{"formula": "hexagonal CaCu₂Al", "sg": "P6₃/mmc", "case": "compare: mixture", "xc": "RPBE against the same mixture relaxed again", "RPBE energy relative to the mixture of competing phases [meV atom⁻¹]": -9}